First-principles data

With PBE, we obtain for Rb2Pt3S4 (Fmmm) a formation energy of -0.7 eV per atom. Calculations on KB<sub>2</sub>H<sub>7</sub> (P2<sub>1</sub>2<sub>1</sub>2) with PBE yield a volume of 12 Å³ per atom.